compound & symmetry & functional & remark & result \\
\hline
U3FePt2Ga3 & P-6 & DFT-r2SCAN & doubtful & cell volume (Z = 1) 168.7 Å³ \\
Fe5CoPd4 & Pmmm & DFT-PBEsol & - & unit-cell volume (10 atoms) 127.6 Å³ \\